* Zr$_{2}$AgAl$_{2}$ (space group #127): r2SCAN optical dielectric constant (real part, 633 nm) 2.7, imaginary part of the dielectric constant at a wavelength of 633 nm 24
* CsK$_{2}$Ag$_{3}$P$_{2}$ (space group #166): r2SCAN+rVV10 electron effective mass m$_{n}$* (density of states) 0.30 m_e, electron effective density of states (Nc) at 300 K 4.1e+18 cm^-3, energy distance from the lowest conduction band to the next 0.74 eV, effective mass (holes) 0.59 m_e, effective hole mass for density of states calculations 1.1 m_e, hole effective density of states (Nv) at 300 K 3e+19 cm^-3
* pyrite-type OsS$_{2}$: HSE06+SOC intrinsic Seebeck coefficient at 600 K -438 μV/K, intrinsic Seebeck coefficient at 900 K -302 μV/K
* ferroelectric orthorhombic HfO$_{2}$, Si$_{Hf}$-Si$_{Hf}$ pair: HSE06 (remark: the host may rearrange around Si_Hf–Si_Hf(+2); shallow levels aren't counted) upper limit of the stable charge-state range 2 e
* RbKCd$_{2}$Cl$_{6}$ (space group #63): r2SCAN+rVV10 formation energy per atom -1.73 eV/atom
* ScCrAsO$_{6}$ (space group #102): r2SCAN+U electron effective mass 6.50 m_e
* Ba$_{2}$B$_{4}$Se$_{13}$ (space group #14), I$_{Se}$, Wyckoff site 4e at 0.46, 0.23, 0.94, growth conditions giving the lowest defect formation energy: r2SCAN with HSE06 band edges defect formation energy of the +1 charge state for E$_{F}$ at the valence band edge 0.99 eV, defect formation energy of the 0 charge state for E$_{F}$ at the valence band edge 1.77 eV, defect formation energy of the -1 charge state for E$_{F}$ at the valence band edge 2.74 eV
* Ti$_{5}$Al$_{2}$C$_{3}$(0001) deposited on A15 W(100): r2SCAN+rVV10 work of separation W$_{sep}$ 5.28 J m-2, shortest interfacial contact distance 2.74 Å, Φ(Ti$_{5}$Al$_{2}$C$_{3}$) − Φ(W) -0.268 eV
* ZrP$_{2}$O$_{7}$ (space group #58), V$_{O}$, Wyck. 8h, x/a = 0.2, y/b = 0.93, z/c = 0.27: DD-RSH-CAM (remark: The perfect crystal gains by a distortion that a defect or a carrier set off in another calculation, so it is probably unstable at 0 K, and these numbers are for the undistorted form) double donor level (+2/+1) above E$_{v}$ 3.44 eV, double donor level (+2/+1) below E$_{c}$ 5.58 eV, donor level (+1/0) above E$_{v}$ 4.44 eV, donor level (+1/0) below E$_{c}$ 4.58 eV, acceptor level (0/−1) above E$_{v}$ 7.74 eV, acceptor level (0/−1) below E$_{c}$ 1.28 eV
* Ir$_{2}$PdCd$_{3}$ (space group #65): r2SCAN+rVV10 density of electronic states g(E) within roughly 0.2 eV on either side of the Fermi level 0.478 states/eV per atom
* A-type La$_{2}$O$_{3}$, Al$_{La}$-V$_{La}$ pair: r2SCAN (remark: the host may rearrange around Al_La–v_La(-1); Al_La–v_La can rearrange into a lower defect) transition level (−1/−3) above E$_{v}$ 0.75 eV
* SrAlSnH (space group #156): r2SCAN B$_{0}$ 45 GPa
* BaGa$_{2}$O$_{4}$ (space group #40): HSE06 unit-cell parameter a 8.896 Å, unit cell dimension b 9.300 Å, cell length c 5.373 Å
* LiSrP (space group #187): r2SCAN distance to the convex hull 89 meV/atom, E$_{coh}$ 3.32 eV/atom, density 3.09 g/cm^3
* CaSi on β-Ga2O3(001): r2SCAN interface energy per unit area -3.12 J m-2
* NbMo$_{3}$ (space group #225): r2SCAN+rVV10 density of electronic states g(E) within roughly 0.2 eV on either side of the Fermi level 0.503 states/eV per atom, ⟨v$_{F}$⟩ 7.129 10⁵ m/s
* Y2Pt5Zn5 (space group Pmmm): r2SCAN (ρλ)_max (worst transport axis) 19.5 ×10⁻¹⁶ Ω m²
* Y$_{2}$Ag$_{7}$O$_{2}$Br$_{7}$Cl$_{2}$ (space group #139): r2SCAN formation energy per atom -1.31 eV/atom
* YbNiGe (space group Pnma): r2SCAN optical dielectric constant (real part, 633 nm) 0.89, imaginary part of the dielectric constant at a wavelength of 633 nm 16
* MoReS$_{3}$Se (space group #10), two-dimensional crystal, 2-layer: r2SCAN+D3(BJ) cleavage energy 0.51 J m-2
* CaMgP$_{2}$Se$_{6}$ (space group #146): r2SCAN+rVV10 strain ε of the layer when freed from the bulk 0.0 %, interlayer d-spacing of the bulk 6.78 Å, shortest interatomic distance between layers 3.86 Å
* Ba5Au2O8 (space group I4/mmm): SG4 harmonic average of the effective mass of holes over crystal directions 1.730 m_e
* Sc4SnN2S (space group P-6m2): PBEsol formation energy per atom -1.73 eV/atom
* CaHf(PO$_{4}$)$_{2}$ (space group #12): an estimate of Ce³⁺'s light (r2SCAN+U ΔSCF and a learned potential's force constants) Ce(III) luminescence Stokes shift (est.) 0.14 eV, estimated FWHM of each of the two Ce³⁺ emission bands at 300 K 154 meV